DFT results

formula; space group; functional; plasma frequency [eV]; rms Fermi velocity [×10⁵ m/s]; resistivity times mean free path [×10⁻¹⁶ Ω m²]; lowest plasma frequency [eV]; highest plasma frequency [eV]; resistivity times mean free path along best axis [×10⁻¹⁶ Ω m²]
Sc₃Hf₂TaN₆; #12; r2SCAN; 5.79; 7.23; 11.2; 5.26; 6.08; 10.5